Computed values

LDA run on ScMnPd2 (P4/mmm) finished: unit cell volume (4 atoms) = 59.14 Å³
PBE run on YRu2Si2 (I4/mmm) finished: unit cell volume (10 atoms) = 167.3 Å³
r2SCAN run on TiW3Si8 (Immm) finished: unit cell volume (Z = 2) = 324.8 Å³
r2SCAN+rVV10 run on BN (P-6m2) finished: unit cell volume (4 atoms) = 35.23 Å³